First-principles data

amorphous ZrO2, H on O's site; HSE06 (remark: this method failed its lab check; a learned potential made the glass); σ[ε(+1/0)] over sites, level referenced to the VBM 0.14 eV; σ[ε(0/-1)] over sites, level referenced to the VBM 0.24 eV
amorphous AlN, As on Al's site; HSE06 (remark: this method failed its lab check in oxides; a learned potential made the glass); σ[ε(+2/+1)] over sites, level referenced to the VBM 0.46 eV; σ[ε(+1/0)] over sites, level referenced to the VBM 0.48 eV; σ[ε(0/-1)] over sites, level referenced to the VBM 0.28 eV; σ[ε(+2/0)] over sites, level referenced to the VBM 0.44 eV
a-O-Hf-Si (16.7 at.% Hf and 16.7 at.% Si, balance O), Gd at the Hf position; HSE06 (remark: this method failed its lab check; a learned potential made the glass); σ[ε(0/-1)] over sites, level referenced to the VBM 0.29 eV
a-O-Ga (40 at.% Ga, balance O), P at the Ga position; HSE06 (remark: this method failed its lab check; a learned potential made the glass; only 2 of 6 sites gave a value); σ[ε(+2/+1)] over sites, level referenced to the VBM 0.30 eV; σ[ε(+1/0)] over sites, level referenced to the VBM 0.00 eV
a-O-Hf (33.3 at.% Hf, balance O), vanadium at the Hf position; HSE06 (remark: this method failed its lab check; a learned potential made the glass); σ[ε(+1/0)] over sites, level referenced to the VBM 0.24 eV; σ[ε(0/-1)] over sites, level referenced to the VBM 0.32 eV; σ[ε(-1/-2)] over sites, level referenced to the VBM 0.37 eV
a-O-Al-Hf (25 at.% Al and 12.5 at.% Hf, balance O), Si at the Al position; HSE06 (remark: this method failed its lab check; a learned potential made the glass); σ[ε(0/-1)] over sites, level referenced to the VBM 0.65 eV; σ[ε(+1/-1)] over sites, level referenced to the VBM 0.30 eV
a-O-La-Hf (18.2 at.% La and 18.2 at.% Hf, balance O), electrons trapped by the film itself; HSE06 (remark: this method failed its lab check; a learned potential made the glass); σ[ε(0/-1)] over sites, level referenced to the VBM 0.20 eV; σ[ε(-1/-2)] over sites, level referenced to the VBM 0.21 eV; σ[ε(0/-2)] over sites, level referenced to the VBM 0.20 eV
amorphous Hf2Si2O5N2, Mn on Si's site; HSE06 (remark: this method failed its lab check in oxides; a learned potential made the glass); σ[ε(+1/0)] over sites, level referenced to the VBM 0.26 eV; σ[ε(0/-1)] over sites, level referenced to the VBM 0.22 eV; σ[ε(-1/-2)] over sites, level referenced to the VBM 0.13 eV